[PBEsol+DMFT] Mn3Sn2 in Pnma, no. 62: highest long-lived on-site d-electron moment in the paramagnetic (PM) phase = 2.728 Bohr magnetons, maximum equal-time d-shell moment = 3.097 Bohr magnetons
[DD-r²SCANH] C10H4F3NO2S in P21/c, no. 14, under an applied pressure of 8 GPa: calculated VBM–CBM gap = 4.70 eV
[r2SCAN] LaIrZnAl in R3m, no. 160: magnitude of CQ(Zn) = 18.0 MHz, highest-frequency Zn NQR line = 5.40 MHz, aluminum electric field gradient (Vzz) = 4.92 ×10²¹ V/m², Al-site field-gradient asymmetry parameter = 0.00, magnitude of CQ(Al) = 17.4 MHz, highest-frequency Al NQR line = 5.23 MHz
[r²SCAN0] InMoO4F in C2/m, no. 12: calculated largest energy gap near the Fermi level = 6.660 eV, calculated electronic gap between occupied and empty levels = 6.660 eV
[r²SCAN+U] LaBi8Fe7(BO3)16 in P-1, no. 2 (remark: the magnetic order is undecided): total magnetic moment per atom = 0.06 Bohr magnetons per atom
[r²SCAN with HSE06 band edges] Ba3CaSi2 in Ibam, no. 72, barium vacancy defect (v_Ba), crystallographic site 4a located at 0, 0, 0.25 (remark: further charges may be stable): (1−/2−) double acceptor level above the valence band = 0.09 eV, (1−/2−) double acceptor level below the conduction band = 0.25 eV
[r2SCAN] HfTaN in P4/nmm: L* (CIELAB colour) = 78, color coordinate a* = -1, CIELAB b* = 18, chroma C* = 18
[HSE06] MnPbTeO6 in P312, no. 149 (remark: not the ground state): maximum atom-resolved spin moment = 2.945 Bohr magnetons